DFT results

At the DFT-r2SCAN level, InLaRh (P-62m) shows a S_vib(50 K) of 24.9 J/(mol K), a S_vib(100 K) of 62.4 J/(mol K), a S_vib(200 K) of 109.5 J/(mol K), a S_vib(298 K) of 138.6 J/(mol K), a S_vib(600 K) of 190.2 J/(mol K) and a S_vib(1000 K) of 228.3 J/(mol K).
According to DFT-r2SCAN, Ga2S4Zn (P-42m) has a S_vib(50 K) of 18.2 J/(mol K), a S_vib(100 K) of 58.8 J/(mol K), a S_vib(200 K) of 136.5 J/(mol K), a S_vib(298 K) of 195.3 J/(mol K), a S_vib(600 K) of 309.4 J/(mol K) and a S_vib(1000 K) of 396.9 J/(mol K).
At the r2SCAN+rVV10 level, PS2 (C2) shows a S_vib(50 K) of 11.1 J/(mol K), a S_vib(100 K) of 27.9 J/(mol K), a S_vib(200 K) of 58.5 J/(mol K), a S_vib(298 K) of 82.5 J/(mol K), a S_vib(600 K) of 130.2 J/(mol K) and a S_vib(1000 K) of 167.7 J/(mol K).
At the DFT-r2SCAN level, AgP2 (P2_1/c) shows a S_vib(50 K) of 13.5 J/(mol K), a S_vib(100 K) of 33.6 J/(mol K), a S_vib(200 K) of 66.9 J/(mol K), a S_vib(298 K) of 91.5 J/(mol K), a S_vib(600 K) of 140.4 J/(mol K) and a S_vib(1000 K) of 177.6 J/(mol K). In the lab, AgP2 (P21/c) shows a standard entropy of 21 cal/(mol K) (298 K).
At the DFT-r2SCAN level, Zr3O (R32) shows a S_vib(50 K) of 6.8 J/(mol K), a S_vib(100 K) of 30.4 J/(mol K), a S_vib(200 K) of 75.2 J/(mol K), a S_vib(298 K) of 108.8 J/(mol K), a S_vib(600 K) of 174.0 J/(mol K) and a S_vib(1000 K) of 224.0 J/(mol K).
According to r2SCAN+rVV10, K2MnS2 (Ibam) has a S_vib(50 K) of 20.5 J/(mol K), a S_vib(100 K) of 62.5 J/(mol K), a S_vib(200 K) of 129.5 J/(mol K), a S_vib(298 K) of 175.0 J/(mol K), a S_vib(600 K) of 259.5 J/(mol K) and a S_vib(1000 K) of 322.5 J/(mol K).
At the r2SCAN+U level, FFeO4Se (P-1) shows a S_vib(50 K) of 10.5 J/(mol K), a S_vib(100 K) of 36.4 J/(mol K), a S_vib(200 K) of 92.4 J/(mol K), a S_vib(298 K) of 138.6 J/(mol K), a S_vib(600 K) of 240.8 J/(mol K) and a S_vib(1000 K) of 324.8 J/(mol K).
According to DFT-r2SCAN, AgCd2AlS4 (I-42m) has a S_vib(50 K) of 47.2 J/(mol K), a S_vib(100 K) of 107.2 J/(mol K), a S_vib(200 K) of 202.4 J/(mol K), a S_vib(298 K) of 271.2 J/(mol K), a S_vib(600 K) of 403.2 J/(mol K) and a S_vib(1000 K) of 503.2 J/(mol K).
At the r2SCAN+U level, MnO8P2Zn2 (P2_1/c) shows a S_vib(50 K) of 20 J/(mol K), a S_vib(100 K) of 68 J/(mol K), a S_vib(200 K) of 164 J/(mol K), a S_vib(298 K) of 244 J/(mol K), a S_vib(600 K) of 422 J/(mol K) and a S_vib(1000 K) of 575 J/(mol K).
At the DFT-r2SCAN level, Si64Zr (P-43m) shows a S_vib(50 K) of 52 J/(mol K), a S_vib(100 K) of 266 J/(mol K), a S_vib(200 K) of 793 J/(mol K), a S_vib(298 K) of 1261 J/(mol K), a S_vib(600 K) of 2268 J/(mol K) and a S_vib(1000 K) of 3062 J/(mol K).
At the DFT-r2SCAN level, ferroelectric LiNbO3 (R3c) shows a S_vib(50 K) of 3.0 J/(mol K), a S_vib(100 K) of 16.0 J/(mol K), a S_vib(200 K) of 52.5 J/(mol K), a S_vib(298 K) of 86.5 J/(mol K), a S_vib(600 K) of 160.5 J/(mol K) and a S_vib(1000 K) of 221.0 J/(mol K). As measured, it has a standard entropy of 85.4 J/(mol K) (hexagonal, 298 K).
According to DFT-r2SCAN, monoclinic O4WZn has a S_vib(50 K) of 7.8 J/(mol K), a S_vib(100 K) of 30.0 J/(mol K), a S_vib(200 K) of 76.8 J/(mol K), a S_vib(298 K) of 117.0 J/(mol K), a S_vib(600 K) of 205.2 J/(mol K) and a S_vib(1000 K) of 277.2 J/(mol K). Experiment gives O4WZn (P2/c) a standard entropy of 130.1 J/(mol K) (monoclinic, 298 K).
According to DFT-r2SCAN, BiSc3S6 (P21/m) has a S_vib(50 K) of 29 J/(mol K), a S_vib(100 K) of 89 J/(mol K), a S_vib(200 K) of 207 J/(mol K), a S_vib(298 K) of 294 J/(mol K), a S_vib(600 K) of 460 J/(mol K) and a S_vib(1000 K) of 586 J/(mol K).
At the DFT-r2SCAN level, N3PTi (Amm2) shows a S_vib(50 K) of 2.5 J/(mol K), a S_vib(100 K) of 11.0 J/(mol K), a S_vib(200 K) of 36.5 J/(mol K), a S_vib(298 K) of 63.0 J/(mol K), a S_vib(600 K) of 128.0 J/(mol K) and a S_vib(1000 K) of 185.5 J/(mol K).
According to DFT-r2SCAN, LuO9Ta3 (Pnma) has a S_vib(50 K) of 17 J/(mol K), a S_vib(100 K) of 62 J/(mol K), a S_vib(200 K) of 161 J/(mol K), a S_vib(298 K) of 248 J/(mol K), a S_vib(600 K) of 439 J/(mol K) and a S_vib(1000 K) of 595 J/(mol K).
At the r2SCAN+U level, MnGeTeO6 (P-31c) shows a S_vib(50 K) of 7.2 J/(mol K), a S_vib(100 K) of 32.4 J/(mol K), a S_vib(200 K) of 93.6 J/(mol K), a S_vib(298 K) of 149.4 J/(mol K), a S_vib(600 K) of 279.9 J/(mol K) and a S_vib(1000 K) of 387.9 J/(mol K).
According to DFT-r2SCAN, Ca4Cl6O (P6_3mc) has a S_vib(50 K) of 33 J/(mol K), a S_vib(100 K) of 114 J/(mol K), a S_vib(200 K) of 255 J/(mol K), a S_vib(298 K) of 353 J/(mol K), a S_vib(600 K) of 537 J/(mol K) and a S_vib(1000 K) of 675 J/(mol K).
According to r2SCAN+U, Mn2NiO24P6Ti3 (R3) has a S_vib(50 K) of 32 J/(mol K), a S_vib(100 K) of 137 J/(mol K), a S_vib(200 K) of 374 J/(mol K), a S_vib(298 K) of 583 J/(mol K), a S_vib(600 K) of 1066 J/(mol K) and a S_vib(1000 K) of 1483 J/(mol K).
According to DFT-r2SCAN, Rb2Hg(SeO3)2 (R-3m) has a S_vib(50 K) of 55 J/(mol K), a S_vib(100 K) of 139 J/(mol K), a S_vib(200 K) of 260 J/(mol K), a S_vib(298 K) of 344 J/(mol K), a S_vib(600 K) of 516 J/(mol K) and a S_vib(1000 K) of 650 J/(mol K).
At the DFT-r2SCAN level, skutterudite IrP3 (Im-3) shows a S_vib(50 K) of 2.8 J/(mol K), a S_vib(100 K) of 15.2 J/(mol K), a S_vib(200 K) of 48.0 J/(mol K), a S_vib(298 K) of 77.2 J/(mol K), a S_vib(600 K) of 139.6 J/(mol K) and a S_vib(1000 K) of 188.8 J/(mol K).
According to r2SCAN+U, B2CoGeO6 (R-3) has a S_vib(50 K) of 3 J/(mol K), a S_vib(100 K) of 19 J/(mol K), a S_vib(200 K) of 71 J/(mol K), a S_vib(298 K) of 122 J/(mol K), a S_vib(600 K) of 249 J/(mol K) and a S_vib(1000 K) of 362 J/(mol K).
According to r2SCAN+U, O6V2W (P4_2/mnm) has a S_vib(50 K) of 7.2 J/(mol K), a S_vib(100 K) of 30.6 J/(mol K), a S_vib(200 K) of 94.5 J/(mol K), a S_vib(298 K) of 153.9 J/(mol K), a S_vib(600 K) of 287.1 J/(mol K) and a S_vib(1000 K) of 396.0 J/(mol K).
At the r2SCAN+rVV10 level, CdGaSbTe (R3m) shows a S_vib(50 K) of 34.4 J/(mol K), a S_vib(100 K) of 76.0 J/(mol K), a S_vib(200 K) of 134.8 J/(mol K), a S_vib(298 K) of 172.8 J/(mol K), a S_vib(600 K) of 241.2 J/(mol K) and a S_vib(1000 K) of 291.6 J/(mol K).
At the DFT-r2SCAN level, CaF4Zn (I4_1/a) shows a S_vib(50 K) of 12.6 J/(mol K), a S_vib(100 K) of 43.8 J/(mol K), a S_vib(200 K) of 105.6 J/(mol K), a S_vib(298 K) of 153.6 J/(mol K), a S_vib(600 K) of 250.2 J/(mol K) and a S_vib(1000 K) of 324.6 J/(mol K).
According to r2SCAN+U, AgMn3O8 (C2/m) has a S_vib(50 K) of 18 J/(mol K), a S_vib(100 K) of 62 J/(mol K), a S_vib(200 K) of 160 J/(mol K), a S_vib(298 K) of 241 J/(mol K), a S_vib(600 K) of 419 J/(mol K) and a S_vib(1000 K) of 564 J/(mol K).
According to DFT-r2SCAN, Ca3O8Ta2 (I4_1/a) has a S_vib(50 K) of 16 J/(mol K), a S_vib(100 K) of 65 J/(mol K), a S_vib(200 K) of 172 J/(mol K), a S_vib(298 K) of 263 J/(mol K), a S_vib(600 K) of 459 J/(mol K) and a S_vib(1000 K) of 618 J/(mol K).
According to r2SCAN+rVV10, Rb6AuI3Br2 (C2/m) has a S_vib(50 K) of 184 J/(mol K), a S_vib(100 K) of 360 J/(mol K), a S_vib(200 K) of 559 J/(mol K), a S_vib(298 K) of 677 J/(mol K), a S_vib(600 K) of 886 J/(mol K) and a S_vib(1000 K) of 1038 J/(mol K).
At the r2SCAN+rVV10 level, FeIn2Se4 (I-42m) shows a S_vib(50 K) of 46.2 J/(mol K), a S_vib(100 K) of 111.3 J/(mol K), a S_vib(200 K) of 210.0 J/(mol K), a S_vib(298 K) of 275.1 J/(mol K), a S_vib(600 K) of 394.1 J/(mol K) and a S_vib(1000 K) of 482.3 J/(mol K).
According to DFT-r2SCAN, elpasolite Rb2NaAlF6 (Fm-3m) has a S_vib(50 K) of 23 J/(mol K), a S_vib(100 K) of 79 J/(mol K), a S_vib(200 K) of 183 J/(mol K), a S_vib(298 K) of 263 J/(mol K), a S_vib(600 K) of 422 J/(mol K) and a S_vib(1000 K) of 546 J/(mol K).
According to DFT-r2SCAN, ordered In0.5Ga0.5O (R-3m) has a S_vib(50 K) of 3.4 J/(mol K), a S_vib(100 K) of 12.0 J/(mol K), a S_vib(200 K) of 29.4 J/(mol K), a S_vib(298 K) of 44.2 J/(mol K), a S_vib(600 K) of 75.2 J/(mol K) and a S_vib(1000 K) of 99.6 J/(mol K).
At the r2SCAN+U level, Ba3FeSbO7 (I4mm) shows a S_vib(50 K) of 24 J/(mol K), a S_vib(100 K) of 84 J/(mol K), a S_vib(200 K) of 202 J/(mol K), a S_vib(298 K) of 294 J/(mol K), a S_vib(600 K) of 482 J/(mol K) and a S_vib(1000 K) of 631 J/(mol K).
At the DFT-r2SCAN level, antiperovskite InNSc3 shows a S_vib(50 K) of 7.0 J/(mol K), a S_vib(100 K) of 32.5 J/(mol K), a S_vib(200 K) of 85.5 J/(mol K), a S_vib(298 K) of 126.5 J/(mol K), a S_vib(600 K) of 207.5 J/(mol K) and a S_vib(1000 K) of 269.5 J/(mol K).